Computed values

PET-OMat-S (machine-learned potential) run on Th2N2Se in P-3m1 finished: conventional cell volume (5 atoms) = 101.9 Å³, volume per atom = 20.38 Å³